Computed values

r²SCAN gives YTiSbO6 (space group P312) a splitting of the top two valence bands of 0.00 eV.